Computed values

RbFe2Bi2 [I4/mmm]
functional: PBE
remark: another spin order may be lower
M_tot per f.u.: 4.63 Bohr magnetons